Calculated properties

[MACE-MPA-0 (machine-learned potential)] RhFe₂Cr (I4/mmm): formation enthalpy = 0.0 eV per atom
[LAK] TaYN₂O (P4mm), at 10 GPa: average volume per atom = 13 Å³ per atom
[r²SCAN] Zr₂SiN₄ (Pnma): average volume per atom = 12 Å³ per atom
[r²SCAN] W3Si4 (I4/mmm): plasma energy ħω_p = 2.77 eV, vF,rms = 5.33 ×10⁵ m/s, bulk resistivity × electron mean free path = 35.5 ×10⁻¹⁶ Ω m², lowest plasma frequency ωp = 2.65 eV, largest principal value of ωp = 2.99 eV, resistivity scaling figure of merit ρλ for the best axis = 28.9 ×10⁻¹⁶ Ω m²
[r²SCAN+U] InCoBaO₄ (P2₁/c): ρ = 6.77 g/cm³, ΔE vs. competing phases = 64 meV per atom
[r²SCAN] matlockite (PbClF): ωLO,max = 352 cm-1
[HSE06] ZnPdNbTi (110) (P4mm), 7.9 Å film (remark: doubtful: it includes the strain energy of another functional's geometry): surface energy = 1.8 J m⁻²
[r²SCAN] In₃PdNi₂Mg₃ (P6̄2m): formation enthalpy = -0.2 eV per atom